Simulation summary

When orthorhombic RuVB2 [Pmc21] is calculated with r²SCAN, the electrons per atom (filled shells, V 3d) is 3.8, the band centre from the Fermi level (filled shells, V 3d) is -2.67 eV, the electrons per atom (filled shells, Ru 4d) is 7.1, the band centre from the Fermi level (filled shells, Ru 4d) is -3.75 eV, the electrons per atom (filled shells, B 2p) is 2.6 and the band centre from the Fermi level (filled shells, B 2p) is -5.39 eV.